Simulation summary

Pd4Ga3Si in R3 / r²SCAN / energy above hull 9 meV/atom / cohesive energy 4.31 eV/atom / states at Fermi level 0.19 per eV per atom / unenhanced Sommerfeld coefficient 3.60 mJ/(mol K²) / density 9.46 g/cm³
ScTaC in Pmmn, #59 / r²SCAN / energy above hull 6 meV/atom / cohesive energy 7.17 eV/atom / states at Fermi level 0.30 per eV per atom / unenhanced Sommerfeld coefficient 2.16 mJ/(mol K²) / density 8.53 g/cm³ / formation energy with spin-orbit coupling -0.636 eV/atom